Simulation summary

With r²SCAN, we obtain for Sr6ZnAl (space group Fmmm) a unit cell volume of 1366 Å³ and a number of formula units Z of 4.
Calculations on Y3SrSi4 (space group Cm) with r²SCAN yield a unit cell volume (16 atoms) of 367.3 Å³.
With PBEsol, we obtain for CdPt3 (space group Pm-3m) a unit cell volume (4 atoms) of 63.09 Å³.
Calculations on half-Heusler lithium zinc arsenide (space group F-43m) with PET-OMat-S+D3(BJ) (machine-learned potential) yield a unit cell volume (12 atoms) of 200.9 Å³.
Calculations on SnAg2CdTe4 (space group I-42m) with LDA yield a unit cell volume (16 atoms) of 516.2 Å³ and a volume per atom of 32.26 Å³.
Calculations on CoCuCs2S2Cl (space group Cccm) with r²SCAN yield a unit cell volume of 717.4 Å³ and a number of atoms in the cell of 28.
With r²SCAN, we obtain for ZrRu2O6 (space group P63/mcm) a unit cell volume (18 atoms) of 205.4 Å³.
With vdW-DF-C09, we obtain for MnSSe (space group P2/m) a unit cell volume (Z = 2) of 108.9 Å³ and a volume per atom of 18.14 Å³.